Calculated properties

Formula & Space group & Case & Theory & Remark & Result & experimental value \\
\hline
intermetallic Sm$_{2}$ZnAl & P4/mmm & - & DFT-LDA & - & density of states within about 0.2 eV of the Fermi energy 5.506 states/eV per atom; average Fermi velocity 0.590 10⁵ m/s; spin polarization near E$_{F}$ 89.07 %; largest atomic spin magnetic moment 5.638 μ_B & - \\
intermetallic TaZr$_{2}$W$_{2}$Mo & Amm2 & - & DFT (PBEsol) & - & density of states within about 0.2 eV of the Fermi energy 1.050 states/eV per atom; G$_{H}$ 52.40 GPa; Young's modulus (Voigt–Reuss–Hill average) 143.7 GPa; orientationally averaged unscreened plasma frequency 6.054 eV; mean ρ$_{0}$ × λ over crystal directions 6.837 10⁻¹⁶ Ω m²; Hill-averaged Poisson ratio 0.371 & - \\
Ag & Fm-3m & - & AM05 & - & density of states within about 0.2 eV of the Fermi energy 0.262 states/eV per atom; average Fermi velocity 14.22 10⁵ m/s; orientationally averaged unscreened plasma frequency 9.203 eV; mean ρ$_{0}$ × λ over crystal directions 8.368 10⁻¹⁶ Ω m² & plasma energy = 8.81 eV \\
magnesium platinum boride (Mg$_{2}$Pt$_{4}$B) & Cmmm & P = 9 GPa & WC & - & density of states within about 0.2 eV of the Fermi energy 0.288 states/eV per atom & - \\
intermetallic ScCu$_{3}$ & Fm$\bar{3}$m & - & DFT-LDA & - & density of states within about 0.2 eV of the Fermi energy 0.646 states/eV per atom; average Fermi velocity 5.056 10⁵ m/s & - \\
intermetallic HfGa$_{2}$Al$_{3}$ & P$\bar{4}$m2 & - & DFT-LDA & - & density of states within about 0.2 eV of the Fermi energy 0.378 states/eV per atom & - \\
Au2Al3 & P-3m1 & on the lattice of Pt2Al3 & hybrid DFT (HSE06) & - & density of states within about 0.2 eV of the Fermi energy 0.192 states/eV per atom & - \\
NbWS$_{2}$Te$_{2}$ & Cm & two-dimensional structure, 2 ML & TM & - & density of states within about 0.2 eV of the Fermi energy 0.611 states/eV per atom & - \\
intermetallic Co$_{4}$CuIn$_{5}$ & P4/mmm & - & DFT (r2SCAN) & - & density of states within about 0.2 eV of the Fermi energy 0.472 states/eV per atom; spin polarization near E$_{F}$ -26.31 %; largest atomic spin magnetic moment 1.050 μ_B & - \\
PtCu4 & I4/m & (001) surface, 3.7 Å film & optB88-vdW & - & density of states within about 0.2 eV of the Fermi energy 0.317 states/eV per atom & - \\
scandium nickel phosphide (ScNi$_{2}$P$_{2}$) & P$\bar{3}$m1 & - & DFT (PBEsol) & - & density of states within about 0.2 eV of the Fermi energy 0.776 states/eV per atom; G$_{H}$ 57.92 GPa; Young's modulus (Voigt–Reuss–Hill average) 153.2 GPa; C$_{11}$ 219.4 GPa; C$_{12}$ 94.63 GPa; C$_{13}$ 115.3 GPa & - \\
intermetallic TaW$_{3}$Mo$_{4}$ & Pmmm & - & DFT (PBEsol) & doubtful & density of states within about 0.2 eV of the Fermi energy 0.507 states/eV per atom & - \\
intermetallic IrCo$_{3}$ & Imm2 & biaxial ε$_{∥}$ = +1.6%, (001) plane & hybrid DFT (HSE06) & - & density of states within about 0.2 eV of the Fermi energy 0.351 states/eV per atom; spin polarization near E$_{F}$ -23.03 %; largest atomic spin magnetic moment 2.130 μ_B & - \\
intermetallic PdPb$_{2}$ (100) & I4/mcm & 17.2 Å thick layer & rev-vdW-DF2 & - & density of states within about 0.2 eV of the Fermi energy 0.518 states/eV per atom & - \\
PdAu4Ag3 & I4/mmm & +2.4% biaxial strain in the (001) plane & v2-sregTM & - & density of states within about 0.2 eV of the Fermi energy 0.287 states/eV per atom & - \\
ordered Si$_{0.5}$Ge$_{0.25}$Sn$_{0.25}$ & P3m1 & - & DFT (PBEsol) & - & density of states within about 0.2 eV of the Fermi energy 0.154 states/eV per atom; average Fermi velocity 3.810 10⁵ m/s & - \\